DFT results

Q: What does r²SCAN give for Sc$_2$C (Pnnm, orthorhombic)?
A: The field gradient Vzz (Sc) is -6.32 ×10²¹ V/m², the field gradient's asymmetry (Sc) is 0.71, the quadrupole coupling size (Sc) is 33.6 MHz, the highest NQR line (Sc) is 6.81 MHz, the field gradient Vzz (C) is -0.76 ×10²¹ V/m² and the field gradient's asymmetry (C) is 0.52.

Task: estimate the r2SCAN+D4 result for Sr$_2$SiF$_8$ (C2/m, monoclinic) (+2% uniaxial strain parallel to [001]).
Answer: energy relative to the unstrained cell 1.976 meV/atom and uniaxial stress, positive in tension 2.228 GPa

Task: estimate the r2SCAN+rVV10 result for Fm-3m MgS(100) on Pnma Ca2Si(001).
Answer: work of separation 0.775 J/m², shortest distance across 2.73 Å and interface dipole 0.403 eV

Q: What does r²SCAN give for Ga$_4$Ca$_3$Ge$_2$ (C2/m, monoclinic)?
A: The elastic constant (C46) is -11.5 GPa.

Task: estimate the HSE06+D3(BJ) result for Ga$_2$S$_3$ (C2/m, monoclinic).
Answer: lowest optical phonon at the zone centre (negative if imaginary) 21.35 cm⁻¹

Task: estimate the WC result for CdIn4P4Se (R3m) (remark: doubtful: it includes the strain energy of another functional's geometry).
Answer: formation energy -0.27 eV per atom

Q: What does r²SCAN give for ZrSc$_8$N$_6$ (R$\bar{3}$, rhombohedral)?
A: The elastic constant (C11) is 315 GPa, the elastic constant (C12) is 77.5 GPa, the elastic constant (C13) is 47.3 GPa, the elastic constant (C33) is 241 GPa, the elastic constant (C44) is 43.7 GPa and the elastic constant (C14) is -0.2 GPa.

Task: estimate the r²SCAN result for ReMo$_2$W (311) (Fm$\bar{3}$m, cubic).
Answer: surface energy 3.42 J/m²

Task: estimate the PET-OMAD-S (machine-learned potential) result for Ru$_6$HfTa (P4/mmm, tetragonal).
Answer: formation energy -0.19 eV per atom

Task: estimate the r2SCAN+rVV10 result for CaLaRh (R-3m).
Answer: field gradient Vzz (Ca) 0.72 ×10²¹ V/m², field gradient's asymmetry (Ca) 0.00, quadrupole coupling size (Ca) 0.714 MHz, highest NQR line (Ca) 0.153 MHz, field gradient Vzz (La) 2.44 ×10²¹ V/m² and field gradient's asymmetry (La) 0.00

Task: estimate the r²SCAN result for Fe$_7$Mn (Im$\bar{3}$m, cubic).
Answer: field gradient Vzz (Mn) 0.00 ×10²¹ V/m²

Q: What does DD-RSH-CAM give for the point defect Si$_{\mathrm{Al}}$ in AlCuGeS$_4$ (I$\bar{4}$, tetragonal) (remark: further charges may be stable)?
A: The transition level above valence band (+1/-1) is 2.87 eV, the transition level below conduction band (+1/-1) is 0.80 eV, the transition level above valence band (-1/-3) is 3.46 eV and the transition level below conduction band (-1/-3) is 0.22 eV.

Q: What does r²SCAN give for AgLa$_2$Si$_3$ (Fmmm, orthorhombic)?
A: The shear modulus is 59.0 GPa, the Young's modulus is 145 GPa, the Poisson ratio is 0.23, the density is 5.75 g/cm³, the hydrostatic bulk modulus is 86.9 GPa and the universal anisotropy index is 0.17.

Q: What does r2SCAN+rVV10 give for C10H8ClN3O4 (P-1)?
A: The volume is 10.2 Å³ per atom.

Task: estimate the r²SCAN result for Ca2Ag6Al3 (R-3c).
Answer: field gradient Vzz (Ca) 0.91 ×10²¹ V/m², field gradient's asymmetry (Ca) 0.00, quadrupole coupling size (Ca) 0.903 MHz, highest NQR line (Ca) 0.193 MHz, field gradient Vzz (Ag) 8.95 ×10²¹ V/m² and field gradient's asymmetry (Ag) 0.74

Q: What does PBEsol give for Ga$_6$PdPtBa$_2$ (11$\bar{2}$0) (R$\bar{3}$m, rhombohedral) (6.5 Å thick)?
A: The work function is 3.72 eV.

Task: estimate the r²SCAN result for Hf6N (P-31c).
Answer: resistivity times mean free path along worst axis 33.2 ×10⁻¹⁶ Ω m²

Task: estimate the r²SCAN result for CuZrLa (Cmcm, orthorhombic).
Answer: electrons per atom (filled shells, La 5d) 2.4, band centre from the Fermi level (filled shells, La 5d) -1.76 eV, electrons per atom (filled shells, La 4f) 0.2, band centre from the Fermi level (filled shells, La 4f) -1.27 eV, electrons per atom (filled shells, Zr 4d) 3.1 and band centre from the Fermi level (filled shells, Zr 4d) -1.45 eV

Task: estimate the MS-PBEl result for ZnMg$_2$O$_3$ (Immm, orthorhombic).
Answer: volume 10.8 Å³ per atom

Task: estimate the r2SCAN+rVV10 shifted to the HSE06 gap result for Y$_2$AtBr$_2$ (C2/m, monoclinic).
Answer: refractive index at long wavelengths 2.78, electronic permittivity 7.73, refractive index at 589 nm 3.28, birefringence at long wavelengths 0.229, birefringence at 589 nm 2.493 and onset of direct absorption at 1 per μm 1.23 eV

Q: What does r2SCAN with HSE06's shift give for amorphous 71.4SiO$_2$-9.9Al$_2$O$_3$-18.7TiO$_2$ (mol%) (remark: a learned potential made the glass)?
A: The calculated Tauc gap is 4.857 eV and the refractive index at 633 nm is 1.622.

Q: What does r²SCAN give for Ag$_6$La$_2$Sr (P6/mmm, hexagonal)?
A: The mean Bader charge (Sr) is 1.37 e, the mean Bader charge (La) is 1.49 e and the mean Bader charge (Ag) is -0.73 e.

Task: estimate the r2SCAN with HSE06 band edges result for Li on Cd's site in CdGaON (Pca21).
Answer: zero phonon line (electron capture at charge 0) 0.83 eV, mean phonon energy (electron capture at charge 0) 49 meV and classical barrier to nonradiative capture (electron capture at charge 0) 0.01 eV

Q: What does HSE06 + spin-orbit coupling give for holes in the valence band of ZnCa$_3$O$_4$ (P4/mmm, tetragonal)?
A: The Seebeck coefficient at 300 K (doping 1e+18 per cm³) is 726 μV/K, the Seebeck coefficient at 300 K (doping 1e+19 per cm³) is 527 μV/K, the Seebeck coefficient at 300 K (doping 1e+20 per cm³) is 330 μV/K and the Seebeck coefficient at 300 K (doping 1e+21 per cm³) is 141 μV/K.

Task: estimate the PBEsol result for HgZnCuBSe$_4$ (I$\bar{4}$, tetragonal) (-0.5% uniaxial strain parallel to [100]).
Answer: electron effective mass 0.05 electron masses

Task: estimate the r²SCAN result for Ca4PtN (C2/c).
Answer: bulk modulus 49 GPa

Task: estimate the HSE06 result for the point defect Zr$_{\mathrm{La}}$ in MoLa$_6$O$_{12}$ (R$\bar{3}$, rhombohedral) (remark: further charges may be stable).
Answer: transition level above valence band (+1/0) 2.78 eV and transition level below conduction band (+1/0) 0.94 eV

Task: estimate the PBEsol result for elpasolite LaLiCs$_2$Cl$_6$ (Fm$\bar{3}$m, cubic) (remark: without LO-TO splitting).
Answer: highest zone-center phonon 276 cm⁻¹

Q: What does r2SCAN+rVV10 with HSE06 band edges give for Cd vacancy in MgCd7Te8 (F-43m) (site 4b at 0.5 0.5 0.5, in the growth that favours it most) (remark: further charges may be stable)?
A: The formation energy with Fermi level at valence band top (charge -2) is 2.96 eV.

Task: estimate the rev-vdW-DF2 result for Zn2HgSe3 (P1).
Answer: electron effective mass 0.22 electron masses

Task: estimate the r²SCAN result for NbCuO$_3$ (110) (C2/m, monoclinic).
Answer: surface ionization energy 6.37 eV

Task: estimate the r2SCAN+U result for Ca2FeAlO5 (Pnma).
Answer: energy above hull 12 meV/atom and density 3.85 g/cm³
In the lab, Ca2FeAlO5 (brownmillerite, Ima2) shows a density of 3.76 g/cm³ (single crystal).